{"formula": "Ni12 Sn3 W1", "sg": "#123", "xc": "r²SCAN", "computed electronic band gap [eV]": 0.00}
{"formula": "Al1 Au2 La2", "sg": "#127", "xc": "HSE", "computed electronic band gap [eV]": 0.00}